{"compound": "Al5Ir4Fe", "space_group": "P4/mmm, no. 123", "method": "DFT-r2SCAN", "rigidity modulus [GPa]": 147, "Young modulus [GPa]": 367}